DFT results

- Ti2I5Br in Amm2, #38: rev-vdW-DF2 volume of the unit cell 541.4 Å³, number of formula units Z 2
- PdAgRb2Cl5 in P4/mmm, #123: DFT-LDA cell volume (9 atoms) 231.8 Å³, volume per atom 25.76 Å³